Simulation summary

Q: What does r2SCAN give for yttrium aluminum nitride (YAl3N4) [Cm] (remark: without LO-TO splitting)?
A: The top optical phonon is 749 cm-1.

Task: estimate the r2SCAN+rVV10 result for K2BeSnCl6 [R3].
Answer: energy above hull 84 meV/atom, cohesive energy 3.47 eV/atom, density 2.25 g/cm³ and formation energy with spin-orbit coupling -1.758 eV/atom

Task: estimate the r2SCAN result for Ca3Ni4P4 [Immm].
Answer: energy of formation -0.97 eV/atom

Q: What does r2SCAN with HSE06 band edges give for a H monovacancy in klebelsbergite (Sb4O4(SO4)(OH)2) (Wyckoff site 4a, x = 0.14, y = -0.02, z = 0.11) (remark: further charges may be stable)?
A: The zero phonon line (electron capture at charge +1) is 3.07 eV, the relaxation energy (electron capture at charge +1) is 2.06 eV, the mean phonon energy (electron capture at charge +1) is 48 meV, the classical barrier to nonradiative capture (electron capture at charge +1) is 0.13 eV, the emission peak if radiative (electron capture at charge +1) is 1.01 eV and the emission width at 300 K (electron capture at charge +1) is 0.87 eV.

Task: estimate the r2SCAN result for Zr3O5Cl2(001) surface [C2/m].
Answer: surface ionization energy 8.46 eV

Q: What does r2SCAN+rVV10 with HSE06 band edges give for a film of ZnTiO3(10-14) (R-3) on Cu2GeS3(010) (Cc)?
A: The valence offset (film less substrate) is -3.26 eV and the conduction offset (film less substrate) is 0.27 eV.

Task: estimate the HSE06 result for a Ca atom occupying an Y lattice site in YPS4 [I4_1/acd] (Wyckoff site 8a, x = 0, y = 0.25, z = 0.38) (remark: further charges may be stable).
Answer: transition level above valence band (+1/-1) 0.36 eV and transition level below conduction band (+1/-1) 2.85 eV

Q: What does r2SCAN give for ruthenium iridium oxide (Ru2IrO6) [P321]?
A: The volume is 10.4 Å³/atom.

Task: estimate the r2SCAN result for intermetallic Mg4AgAu5 [P4/mmm].
Answer: states at Fermi level with spin-orbit coupling 0.26 per eV per atom

Task: estimate the r2SCAN result for ScSbS2 [P1].
Answer: lowest optical phonon at the zone centre (negative if imaginary) 48.52 cm⁻¹, mean electronic relative permittivity 8.375 and long-wavelength refractive index (mean over directions) 2.894

Task: estimate the HSE06+SOC result for holes in calcium silver magnesium fluoride (CaAg2MgF6) [P2_1/c] (remark: The holes are so heavy that they may hop rather than move in bands, which the calculation assumes).
Answer: highest power factor over relaxation time (300 K) 4.3 ×10¹⁰ W/(m K² s), highest power factor over relaxation time (600 K) 3.6 ×10¹⁰ W/(m K² s) and highest power factor over relaxation time (900 K) 3.4 ×10¹⁰ W/(m K² s)

Task: estimate the HSE06 result for a vanadium atom occupying a Mg lattice site in magnesium zinc sulfide (MgZn3S4) [I-42m].
Answer: transition level above valence band (+1/0) 1.93 eV and transition level below conduction band (+1/0) 1.68 eV